Simulation summary

GGA-PBEsol gives AgNa₂LiO₂ in I4/mmm a conventional cell volume (12 atoms) of 176.2 Å³ and a volume per atom of 14.68 Å³.
r²SCAN gives U3P2S4 in Pmmn a unit cell volume of 367.0 Å³ and a number of atoms in the cell of 18.
r2SCAN+rVV10 gives CdCa₄Te₅ in R3̄m a volume of the conventional unit cell (hexagonal axes) of 933.9 Å³, a number of formula units Z of 3 and a volume per atom of 31.13 Å³.
PET-MAD-S 1.6 (machine-learned potential) predicts that Al₃Cu₃MoNb in Pm has a unit cell volume of 226.9 Å³, a number of formula units Z of 2 and a volume per atom of 14.18 Å³.
rVV10 predicts that C₂H₇N₃S₂ in P1̄ has a volume of the unit cell (28 atoms) of 273.6 Å³.
r2SCAN+rVV10 gives PaPdRbTe₃ in Cmcm a unit cell volume of 767.0 Å³ and a number of formula units Z of 4.
PET-OMat-S (machine-learned potential) gives MgS₂ in R3̄m a unit-cell volume (hexagonal axes, Z = 3) of 187.7 Å³ and a volume per atom of 20.86 Å³.
GGA-PBE predicts that Ni₄CsS₄ in Cmmm has a cell volume V (18 atoms) of 420.3 Å³.
GGA-PBE predicts that Cr₂CdSe₄ spinel has a unit cell volume of 1282 Å³ and a number of formula units Z of 8.
PET-MAD-S 1.6 (machine-learned potential) gives SnZr₄C₂Se in P6̄m2 a cell volume V of 138.6 Å³ and a number of atoms in the cell of 8.
r2SCAN+rVV10 predicts that VCoCs₂S₄ in Fddd has a cell volume V of 1826 Å³ and a number of formula units Z of 8.
MACE-MPA-0 (machine-learned potential) predicts that KSbO₂ in C2/c has a conventional cell volume of 320.0 Å³ and a number of formula units Z of 4.